| formula | symmetry | method | remark | mean electron mass [electron masses] |
|---|---|---|---|---|
| AgPbICl2 | P21/m | r²SCAN+rVV10 | - | 0.62 |
| RbAcS2 | P63/mmc | hybrid DFT (HSE06) | - | 0.63 |
| AgScZrSe4 | Imma | r²SCAN+rVV10 | - | 0.33 |
| ordered PbTe0.8Se0.2 | I4/mmm | HSE06 with spin-orbit coupling where it matters, over all directions | - | 0.05 |
| LiCe3SiS7 | P63 | DFT (r2SCAN) | - | 29.00 |
| In2TiF6 | C2/m | DFT (PBEsol) | - | 1.42 |
| In2Ga4AlSb7 | Imm2 | r²SCAN+rVV10 | - | 0.03 |
| Sc2MgO4 | R3m | DFT (PBEsol) | - | 0.81 |
| CsTaN2O8 | C2/m | TASK | doubtful | 1.01 |
| PdPtTe2O6 | P-1 | r²SCAN+rVV10 | - | 0.85 |
| Zr2Pd2InAs | I-42d | mBEEF | doubtful | 0.53 |
| Cu2SnSiS4 | I-42m | HISS | - | 0.54 |